Simulation summary

[PET-OMat-S+D3(BJ) (machine-learned potential)] Mg3HgS3Se (Pm): cell volume = 191.4 Å³, number of formula units Z = 1
[hybrid DFT (HSE06)] MgIn2Se4 (P-42m): unit cell volume = 201.5 Å³, number of atoms in the cell = 7, volume per atom = 28.78 Å³